DFT results

According to PET-OMAD-S (machine-learned potential), tetragonal MgCdTe<sub>2</sub> (#115) has a linear CTE α<sub>avg</sub> (300 K) of 6.591 ppm/°C, a mode-averaged Grüneisen parameter at T = 300 K of 0.633, a heat capacity at constant pressure (300 K) of 96.12 J/(mol K) and an absolute entropy at 298.15 K of 175.88 J/(mol K).
According to a learned potential, quasi-harmonic to first order, at constant pressure, on a structure that the potential relaxed and DFT didn't, monoclinic calcium tungsten oxide (CaWO<sub>4</sub>) (#13) has a MLIP-predicted specific heat at constant pressure at 300 K of 112.8 J/(mol K). Measurements on CaWO4 (I41/a) find a heat capacity of 27.9 cal/(mol K) (292 to 322 K).
According to DFT (PBEsol), rhombohedral Zn<sub>2</sub>STe (#160) has an absolute entropy at 298.15 K of 142.04 J/(mol K).
At the DFT (PBEsol) level, KNa3I4 (Pm-3m) shows an average high-frequency dielectric constant of 3.329, a linear CTE α<sub>avg</sub> (300 K) of 46.09 ppm/°C, a mode-averaged Grüneisen parameter at T = 300 K of 1.885, a heat capacity at constant pressure (300 K) of 211.68 J/(mol K), an absolute entropy at 298.15 K of 410.96 J/(mol K) and a n<sub>avg</sub> (long-wavelength limit, mean over directions) of 1.824.
At the PET-OMat, quasi-harmonic to first order, at constant pressure (on a structure that the potential relaxed and DFT didn't) level, orthorhombic NdRe<sub>2</sub>B<sub>2</sub> (#70) shows a MLIP-predicted specific heat at constant pressure at 300 K of 103.5 J/(mol K).
At the PET-OMAD-S (machine-learned potential) level, Pb2MgS3 (P-3m1) shows an absolute entropy at 298.15 K of 230.16 J/(mol K).
At the PBEsol, quasi-harmonic to first order, at constant pressure, with the electrons' part, if any level, trigonal BaSi<sub>8</sub> (#164) shows a heat capacity at constant pressure at 300 K by PBEsol of 190.8 J/(mol K).
According to PBEsol, harmonic, CsLuCd2Te4 (P3m1) has a ratio of upper to lower edge frequency of the lowest phonon band gap (PBEsol, 1 if no gap) of 1, a harmonic ZPVE at the GGA-PBEsol level of 16.8 meV per atom, a PBEsol vibrational entropy S<sub>vib</sub> at 298 K of 396.0 J/(mol K) and a harmonic lattice specific heat at 298 K computed with the PBEsol functional of 196.0 J/(mol K).
According to DFT (PBEsol), Heusler HfNi<sub>2</sub>Al (#225) has a min. optical phonon freq. at Γ (imag. as negative) of 116.5 1/cm, a linear CTE α<sub>avg</sub> (300 K) of 10.46 ppm/°C, a mode-averaged Grüneisen parameter at T = 300 K of 1.890, a heat capacity at constant pressure (300 K) of 96.84 J/(mol K) and an absolute entropy at 298.15 K of 133.20 J/(mol K).
According to PBEsol, quasi-harmonic to first order, at constant pressure, with the electrons' part, if any, hexagonal Ti<sub>5</sub>Si<sub>3</sub>N (#193) has a heat capacity at constant pressure at 300 K by PBEsol of 192.6 J/(mol K).
At the a learned potential, harmonic, on a structure that the potential relaxed and DFT didn't level, orthorhombic TaPdAu<sub>2</sub> (#59) (element: Au) shows a first phononic band gap edge ratio from a machine-learned interatomic potential (upper/lower, 1 when there is no gap) of 1, a zero-point energy from a machine-learned potential of 22.9 meV per atom, a vibrational contribution to the entropy at T = 298 K (ML potential) of 159.2 J/(mol K), a gold phonon band centre from a machine-learned interatomic potential of 112 1/cm and a single-axis rms vibrational amplitude of gold at 298 K with a machine learning interatomic potential of 0.068 Å.
According to PBEsol, harmonic, at constant volume, RaBaHf2O6 (Fm-3m) has a harmonic lattice specific heat at 298 K computed with the PBEsol functional of 210 J/(mol K).
At the PBEsol, harmonic level, cubic Li<sub>2</sub>CuSb (#216) (element: Sb) shows a ratio of upper to lower edge frequency of the lowest phonon band gap (PBEsol, 1 if no gap) of 1.55, a harmonic ZPVE at the GGA-PBEsol level of 39.3 meV per atom, a PBEsol vibrational entropy S<sub>vib</sub> at 298 K of 121.6 J/(mol K), an average Sb vibrational frequency (PBEsol) of 114 1/cm, a mean force constant of Sb (PBEsol) of 115 N/m and a Sb RMS thermal displacement per Cartesian direction at 0 K from PBEsol of 0.0386 Å.
According to DFT (PBEsol), tetragonal NaAlSi (#129) has an absolute entropy at 298.15 K of 84.48 J/(mol K).
According to PBEsol, harmonic, at constant volume, trigonal MgAl<sub>2</sub>Ge<sub>2</sub> (#164) (element: Ge) has a harmonic lattice specific heat at 298 K computed with the PBEsol functional of 115.0 J/(mol K).
According to DFT (PBEsol), O3-NaTiO2 (R-3m) has an absolute entropy at 298.15 K of 79.28 J/(mol K).
According to PBEsol, harmonic, LaC6 (P63/mmc) has a ratio of upper to lower edge frequency of the lowest phonon band gap (PBEsol, 1 if no gap) of 1, a harmonic ZPVE at the GGA-PBEsol level of 140.1 meV per atom and a PBEsol vibrational entropy S<sub>vib</sub> at 298 K of 81.2 J/(mol K).
At the PET-OMAD-S (machine-learned potential) level, fcc rhodium metal (Rh) (at 20 GPa) shows a linear CTE α<sub>avg</sub> (300 K) of 4.534 ppm/°C, a mode-averaged Grüneisen parameter at T = 300 K of 1.816, a heat capacity at constant pressure (300 K) of 23.10 J/(mol K) and an absolute entropy at 298.15 K of 26.79 J/(mol K). Measurements on Rh (Fm-3m) at ambient pressure find a Grüneisen parameter of 2.26. Measurements on Rh (fcc (A1), Fm-3m) at ambient pressure find a linear thermal expansion coefficient of 8.5 10⁻⁶/K (273 to 373 K). Measurements on Rh (fcc, Fm-3m) at ambient pressure find a heat capacity of 25.1 J/(mol K) (298 K) and a standard entropy of 31.8 J/(mol K) (298 K).
According to DFT-LDA, β-cesium chloride (CsCl) has a linear CTE α<sub>avg</sub> (300 K) of 26.20 ppm/°C, a mode-averaged Grüneisen parameter at T = 300 K of 1.440, a heat capacity at constant pressure (300 K) of 50.72 J/(mol K) and an absolute entropy at 298.15 K of 100.08 J/(mol K). Experimentally, CsCl (Pm-3m) has a Grüneisen parameter of 1.97 (expansion), a heat capacity of 52.5 J/(mol K) (298.15 K) and a standard entropy of 101.17 J/(mol K) (298 K). Experimentally, CsCl (cubic, Pm-3m) has a linear thermal expansion coefficient of 45 10⁻⁶/K.
According to PET-OMAD-S (machine-learned potential), rhombohedral KYS<sub>2</sub> (#166) has an absolute entropy at 298.15 K of 128.44 J/(mol K).
At the DFT (PBEsol) level, tetragonal KMgSb (#129) shows a linear CTE α<sub>avg</sub> (300 K) of 21.87 ppm/°C, a mode-averaged Grüneisen parameter at T = 300 K of 1.248, a heat capacity at constant pressure (300 K) of 73.56 J/(mol K) and an absolute entropy at 298.15 K of 118.08 J/(mol K).
According to PET-OMAD-S (machine-learned potential), cubic Sc<sub>2</sub>ZnCd (#225) has a linear CTE α<sub>avg</sub> (300 K) of 13.71 ppm/°C, a mode-averaged Grüneisen parameter at T = 300 K of 1.465, a heat capacity at constant pressure (300 K) of 97.44 J/(mol K) and an absolute entropy at 298.15 K of 152.36 J/(mol K).
At the DFT (PBEsol) level, wurtzite cadmium telluride (CdTe) (#186) shows an absolute entropy at 298.15 K of 95.44 J/(mol K). Measurements on CdTe (F-43m) find a standard entropy of 100.4 J/(mol K) (298 K).
At the self-consistent phonons (a learned potential corrected by r2SCAN, on DFT's structure as the potential relaxed it when warm) level, UO2(SO4) (P42/m) (temperature: 300) shows a SCPH lattice vibrational free energy at 300 K (r2SCAN-corrected machine-learned force field) of 52.0 meV per atom, a vibrational entropy at 300 K from SCPH with an r2SCAN-corrected machine-learning potential of 164.8 J/(mol K) and a degree of anharmonicity σ at 300 K from SCPH with a machine-learned potential corrected to r2SCAN, neglecting zero-point vibrations of 0.26. Experiment gives UO2(SO4) (phase not stated) a standard entropy of 154.8 J/(mol K) (298 K).
According to DFT (PBEsol), AuCu3-type YIn<sub>3</sub> has a min. optical phonon freq. at Γ (imag. as negative) of 95.85 1/cm, a linear CTE α<sub>avg</sub> (300 K) of 17.36 ppm/°C, a mode-averaged Grüneisen parameter at T = 300 K of 1.903, a heat capacity at constant pressure (300 K) of 101.64 J/(mol K) and an absolute entropy at 298.15 K of 176.64 J/(mol K). When YIn3 (Pm-3m) is measured, the linear thermal expansion coefficient is 18.2 10⁻⁶/K (293 K, X-ray diffraction).
At the PET-OMAD-S (machine-learned potential) level, Hf2Ge (I4/mcm) shows an absolute entropy at 298.15 K of 113.28 J/(mol K).
According to a learned potential, harmonic, on a structure that the potential relaxed and DFT didn't, monoclinic Cs<sub>3</sub>Ag<sub>4</sub>C<sub>16</sub>Cl<sub>7</sub> (#6) has a first phononic band gap edge ratio from a machine-learned interatomic potential (upper/lower, 1 when there is no gap) of 1, a zero-point energy from a machine-learned potential of 101.3 meV per atom and a vibrational contribution to the entropy at T = 298 K (ML potential) of 735 J/(mol K).
At the DFT (PBEsol) level, cubic IrRh<sub>3</sub> (#221) shows a linear CTE α<sub>avg</sub> (300 K) of 7.197 ppm/°C, a mode-averaged Grüneisen parameter at T = 300 K of 2.342, a heat capacity at constant pressure (300 K) of 98.84 J/(mol K) and an absolute entropy at 298.15 K of 127.00 J/(mol K).
At the PET-OMat, harmonic, on a structure that the potential relaxed and DFT didn't level, Eu2Cr5O10 (P-1) shows a first phononic band gap edge ratio from a machine-learned interatomic potential (upper/lower, 1 when there is no gap) of 1, a zero-point energy from a machine-learned potential of 66.6 meV per atom and a vibrational contribution to the entropy at T = 298 K (ML potential) of 308 J/(mol K).
According to PBEsol, harmonic, at constant volume, HfTiH3 (Cmme) (element: H) has a harmonic lattice specific heat at 298 K computed with the PBEsol functional of 53.5 J/(mol K).
At the PBEsol, harmonic level, tetragonal Sr<sub>3</sub>CaPt<sub>2</sub> (#115) shows a ratio of upper to lower edge frequency of the lowest phonon band gap (PBEsol, 1 if no gap) of 1, a harmonic ZPVE at the GGA-PBEsol level of 18.5 meV per atom, a PBEsol vibrational entropy S<sub>vib</sub> at 298 K of 276.0 J/(mol K) and a harmonic lattice specific heat at 298 K computed with the PBEsol functional of 146.4 J/(mol K).
At the PET-MAD, by thermodynamic integration level, hexagonal OsAl<sub>3</sub> (#194) shows a melting temperature from a universal interatomic potential of 2126 K, a heat of fusion by a universal potential of 104.4 kJ/mol and a ΔV<sub>fus</sub>/V from a universal MLIP of 3.7 %.